Calculated properties

P3O7 [Pnma] was studied in r2SCAN+rVV10, where its volume of the conventional unit cell (80 atoms) equals 928.0 Å³.
Within r2SCAN+rVV10, Ga4 Hg1 Sb4 Te1 [Imm2, no. 44] is found to have a unit cell volume (20 atoms) of 592.0 Å³.
SbGaSe2Te [R3m] was studied in PBE+D3(BJ), where its cell volume (hexagonal axes) equals 383.5 Å³ and its number of formula units Z equals 3.
Within PET-OMat-S+D3(BJ) (machine-learned potential), LiAgCuPS4 [Aem2] is found to have a volume of the unit cell (32 atoms) of 600.8 Å³ and a volume per atom of 18.77 Å³.
Ag5 O4 Te1 [C2/m, no. 12] was studied in DFT-r2SCAN, where its cell volume V equals 294.2 Å³ and its number of atoms in the cell equals 20.
Within r2SCAN+U, Cu1 O3 Pd1 [Cmmm, no. 65] is found to have a volume of the conventional unit cell (20 atoms) of 212.0 Å³.
Within r2SCAN+rVV10, Ba1 Cl1 S1 [Immm, no. 71] is found to have a cell volume (Z = 4) of 383.3 Å³.
BaAgSF [P4/nmm] was studied in DFT-PBEsol, where its volume of the unit cell equals 161.1 Å³ and its number of atoms in the cell equals 8.
Al3 Cu1 Ge2 Sc2 Y1 [Amm2, no. 38] was studied in DFT-PBEsol, where its unit cell volume (Z = 2) equals 317.7 Å³.
Within DFT-r2SCAN, Be4 Cd1 S3 Se2 [R3m, no. 160] is found to have a cell volume V (hexagonal axes, Z = 3) of 526.6 Å³ and a volume per atom of 17.55 Å³.
Mo1 S16 Ti6 Zr1 [Immm, no. 71] was studied in DFT-PBE, where its volume of the unit cell (Z = 2) equals 963.3 Å³.
Within DFT-PBEsol, AlB2-type vanadium diboride [P6/mmm, no. 191] is found to have a unit cell volume (3 atoms) of 23.00 Å³.
Ba2 Ga4 In1 Pt3 [P$\bar{4}$m2, no. 115] was studied in DFT-r2SCAN, where its unit cell volume (10 atoms) equals 219.7 Å³ and its volume per atom equals 21.97 Å³.
Within optB88-vdW, Ru2 Sn1 Zn1 [P4/mmm, no. 123] is found to have a conventional cell volume of 62.65 Å³ and a number of atoms in the cell of 4.
Al3 Au1 Ce1 [I4mm, no. 107] was studied in DFT-r2SCAN, where its unit cell volume (10 atoms) equals 203.7 Å³.
Within DFT-PBEsol, Hf1 Mn4 Zn1 [F$\bar{4}$3m, no. 216] is found to have a cell volume (24 atoms) of 300.9 Å³.
Ho4 O7 S3 Si2 [I4$_1$/amd, no. 141] was studied in DFT-r2SCAN, where its unit cell volume equals 1823 Å³ and its number of atoms in the cell equals 128.
Within MACE-MPA-0 (machine-learned potential), O4 W1 Y1 [Cmmm, no. 65] is found to have a volume of the unit cell of 163.7 Å³, a number of formula units Z of 2 and a volume per atom of 13.64 Å³.
Within DFT (LDA), ordered CdSe$_{0.5}$Te$_{0.5}$ [Pmn2$_1$, no. 31] is found to have a cell volume V of 243.8 Å³, a number of atoms in the cell of 8 and a volume per atom of 30.48 Å³.
Co2 Ga1 Zn2 [P4/mbm, no. 127] was studied in DFT-r2SCAN, where its cell volume equals 129.2 Å³, its number of atoms in the cell equals 10 and its volume per atom equals 12.92 Å³.
Within DFT-r2SCAN, Mn2Pd5Cu [Cmmm] is found to have a unit cell volume (16 atoms) of 231.2 Å³.
Within DFT-r2SCAN, BaPdAgSn2 [I-4m2] is found to have a unit cell volume of 260.0 Å³, a number of formula units Z of 2 and a volume per atom of 26.00 Å³.
Within DFT-r2SCAN, SrRhZn [P-6m2] is found to have a unit-cell volume (3 atoms) of 69.12 Å³.
C1 Sn1 Ti2 [R$\bar{3}$m, no. 166] was studied in DFT-HSE06, where its conventional cell volume (hexagonal axes) equals 178.1 Å³, its number of atoms in the cell equals 12 and its volume per atom equals 14.84 Å³.
Within DFT-PBE, Mg3 Ni2 Sb1 [Fmm2, no. 42] is found to have a cell volume (Z = 4) of 419.5 Å³ and a volume per atom of 17.48 Å³.
In1 Li2 Lu1 O4 [I$\bar{4}$m2, no. 119] was studied in DFT-PBE, where its volume of the unit cell equals 185.7 Å³, its number of atoms in the cell equals 16 and its volume per atom equals 11.60 Å³.
Within r2SCAN+rVV10, B3 S6 Sc1 [P2$_1$/c, no. 14] is found to have a conventional cell volume (80 atoms) of 1617 Å³.
Within DFT-r2SCAN, B2 Co5 Ti2 Zn1 [P4/mbm, no. 127] is found to have a volume of the unit cell (20 atoms) of 208.2 Å³.
Within EAM (force field), TaW2Mo2 [R-3m] is found to have a unit cell volume (hexagonal axes) of 242.8 Å³ and a number of formula units Z of 3.
Co7 Fe3 [C2/m, no. 12] was studied in r2SCAN+rVV10, where its cell volume (Z = 2) equals 222.4 Å³.
Ba1 Se2 Tl2 [R$\bar{3}$m, no. 166] was studied in r2SCAN+rVV10, where its conventional cell volume (hexagonal axes) equals 499.8 Å³, its number of formula units Z equals 3 and its volume per atom equals 33.32 Å³.
Ca2 N2 Ru1 [I4/mmm, no. 139] was studied in DFT-PBEsol, where its conventional cell volume equals 154.8 Å³, its number of atoms in the cell equals 10 and its volume per atom equals 15.48 Å³.